{"formula": "Sr3NiTa2O9", "sg": "P-3m1", "xc": "r2SCAN+U", "electron effective mass [electron masses]": 1.00}